When Fm-3m K2Se(111) on C2/m Y2Si2O7(010) is calculated with r2SCAN+rVV10, the work per unit area to separate the interface into two free surfaces is 0.880 J/m2, the closest atomic contact across the interface is 2.45 Å and the interface dipole (ID) is -0.723 eV.
We ran PBEsol on NiIrIn3 [P21/m] and found that its bulk elastic modulus is 127 GPa.
When the oxygen–germanium complex (ON–GeGa) in GaN is calculated with HSE06, the (2+/0) transition level above the valence band is 2.61 eV and the (2+/0) transition level below the conduction band is 0.58 eV.
When KLiThSe3 [Cmcm] is calculated with r2SCAN+rVV10, the Li NQCC (absolute value) is 0.044 MHz, the highest zero-field quadrupole resonance frequency of the Li nuclei is 0.023 MHz, the V_zz at the Th nucleus is -14.1 ×10²¹ V/m², the Th quadrupolar asymmetry parameter η_Q is 0.95, the Th NQCC (absolute value) is 1057 MHz and the highest zero-field quadrupole resonance frequency of the Th nuclei is 282 MHz.
When Pb₄CdS₄Se [R3m] is calculated with LDA, the E_form is -0.58 eV/atom.
When La6GaGe2 [Immm] is calculated with r2SCAN, the D(E_F) is 0.64 per eV per atom.
When Zn2InF8 [P-1] is calculated with r2SCAN+rVV10, the elastic stiffness constant C44 is 19.3 GPa, the elastic stiffness constant C55 is 24.3 GPa, the elastic stiffness constant C66 is 13.4 GPa, the elastic stiffness constant C14 is 1.5 GPa, the elastic stiffness constant C15 is 7.8 GPa and the elastic stiffness constant C16 is -0.9 GPa.
We ran r2SCAN+rVV10 on Pb₃SnTe₄ [P4/mmm] and found that its bulk elastic modulus is 45 GPa.
We ran r2SCAN on CsRe₃O₆F₁₀ [P1̄] and found that its bulk elastic modulus is 10 GPa.
When the (001) surface of CuAu-ordered InAlAs2 [P-4m2] (ending in half a plane of In over As, from the bulk band edges) is calculated with r2SCAN+rVV10, the surface electron affinity is 3.61 eV.
We ran r2SCAN on Y₂Ir₂Si₂C [C2/m] and found that its resistivity × MFP, worst axis is 34.7 ×10⁻¹⁶ Ω m².
When Ti3VO8 [Pm] is calculated with r2SCAN, the theoretical energy band gap is 0.67 eV.
When La₃As₂Se [Immm] is calculated with r2SCAN+rVV10, the imaginary part of the interband dielectric function at 3 eV is 5.8 and the imaginary part of the interband dielectric function at 5 eV is 8.3.
When a-GeAsTe (atomic ratio Ge:As:Te = 25:15:60) is calculated with r2SCAN (remark: a learned potential made the glass), the static relative permittivity is 22.484.
When MgCdB₄ [Pmma] is calculated with r2SCAN+D4 (remark: doubtful: it includes the strain energy of another functional's geometry), the total energy with respect to the Pmmm-ordered phase is 6.204 meV per atom.
When PaTcPO [P4/nmm] is calculated with r2SCAN, the colour parameter L* is 76, the a* coordinate in CIELAB color space is -2, the CIELAB b* is 8 and the CIE 1976 a,b chroma is 8.
We ran r2SCAN+rVV10 on Cs₂RhCl₄F₂ [C2/m] and found that its m_e* is 14.00 m₀.
We ran r2SCAN on Zr2AsP [P63/mmc] and found that its ħω_p is 3.00 eV, its root-mean-square Fermi velocity is 5.02 ×10⁵ m/s, its product of resistivity and mean free path is 29.6 ×10⁻¹⁶ Ω m², its min. plasma freq. is 2.35 eV, its highest plasma frequency ω_p in any direction is 3.28 eV and its ρλ product along the best axis is 25.6 ×10⁻¹⁶ Ω m².
When amorphous Si79Al13P8 oxide is calculated with r2SCAN (remark: a learned potential made the glass), the static relative permittivity is 4.19.
When La₂ON(101) [I4₁/amd] is calculated with r2SCAN+rVV10, the surface energy γ is 1.20 J/m2.
When MgCdHg₂Se₄ [I4̄2m] (uniaxially strained by -1.6% along [100]) is calculated with GW (G0W0@r2SCAN), the theoretical energy band gap is 1.06 eV.
We ran r2SCAN+U on Cu₂TcO₃ [P6₃/mcm] and found that its E_form is -1.08 eV/atom.
When Sr₂Mg₃F₁₀ [C2/m] is calculated with r2SCAN, the F 2p PDOS per atom integrated over occupied states is 5.8 and the occupied F 2p band center relative to the valence band maximum is -1.51 eV.
We ran r2SCAN with HSE06 band edges on interstitial sulfur (Sᵢ) in Hg₂ZnS₃ [Cmc2₁] (optimal growth conditions for forming the defect) and found that its formation energy at the VBM for charge state +2 is 0.43 eV, its formation energy at the VBM for charge state +1 is 0.93 eV and its formation energy at the VBM for charge state 0 is 1.44 eV.